Calculated properties

tetragonal Pd3Au12In (space group #123) by r2SCAN meta-GGA → absorptive part of the interband relative permittivity at 3 eV 8.1, absorptive part of the interband relative permittivity at 5 eV 5.3
rhombohedral EuBN2 (space group #167) by r2SCAN meta-GGA → absorptive part of the interband relative permittivity at 3 eV 0.55, absorptive part of the interband relative permittivity at 5 eV 4.4
monoclinic Ba2Pd6AuSb (space group #12) by r2SCAN meta-GGA → absorptive part of the interband relative permittivity at 0.5 eV 39, absorptive part of the interband relative permittivity at 0.75 eV 25, absorptive part of the interband relative permittivity at 1 eV 23, absorptive part of the interband relative permittivity at 1.25 eV 22, absorptive part of the interband relative permittivity at 1.5 eV 22, absorptive part of the interband relative permittivity at 2 eV 19
orthorhombic Sc2ZrNi3 (space group #65) by r2SCAN meta-GGA → absorptive part of the interband relative permittivity at 3 eV 12, absorptive part of the interband relative permittivity at 5 eV 11
orthorhombic Ca2Au9Ga3 (space group #21) by r2SCAN meta-GGA → absorptive part of the interband relative permittivity at 0.5 eV 139, absorptive part of the interband relative permittivity at 0.75 eV 88, absorptive part of the interband relative permittivity at 1 eV 54, absorptive part of the interband relative permittivity at 1.25 eV 33, absorptive part of the interband relative permittivity at 1.5 eV 29, absorptive part of the interband relative permittivity at 2 eV 15
monoclinic TiIrZn3 (space group #11) by r2SCAN meta-GGA → absorptive part of the interband relative permittivity at 3 eV 20, absorptive part of the interband relative permittivity at 5 eV 9.2
CaY3Au4 (space group R-3m) by r2SCAN meta-GGA → absorptive part of the interband relative permittivity at 0.5 eV 86, absorptive part of the interband relative permittivity at 0.75 eV 41, absorptive part of the interband relative permittivity at 1 eV 17, absorptive part of the interband relative permittivity at 1.25 eV 9.1, absorptive part of the interband relative permittivity at 1.5 eV 5.9, absorptive part of the interband relative permittivity at 2 eV 4.5
tetragonal YRhBi2 (space group #129) by r²SCAN+rVV10 → absorptive part of the interband relative permittivity at 3 eV 10, absorptive part of the interband relative permittivity at 5 eV 7.5